Simulation summary

Compound; Symmetry; Functional; Result
Cu₂InAlS₂Se₂; C2, No. 5; PBEsol; cell volume (16 atoms) 336.3 Å³
BaFeAsH; P4/nmm; r²SCAN; "cell volume 164.9 Å³; number of atoms in the cell 8; volume per atom 20.61 Å³"